Simulation summary

| Compound | Space group | Method | Volume of the conventional unit cell (hexagonal axes, 36 atoms) [Å³] |
|---|---|---|---|
| RuCoNi2Si8 | R-3m | GFN1-xTB (tight binding) | 536.9 |